Task: estimate the r2SCAN+rVV10 result for the (0001) facet of TlSbTe2 (space group R-3m) (terminated by half a layer of Tl over Te).
Answer: theoretical surface electronic gap 0.20 eV

Task: estimate the r2SCAN+rVV10 result for the (10-1) facet of KC6HO4Cl2·2H2O (space group P21/c) (terminated by H over O (out of CO), H (out of CHO2), KHO (out of KHOCl), Cl (out of KHOCl), H, CO, CHO2, CH2OCl, C, C2O, C2O, C, CH2OCl, CO2 (out of CHO2), C (out of CO) and KHOCl).
Answer: theoretical surface electronic gap 1.40 eV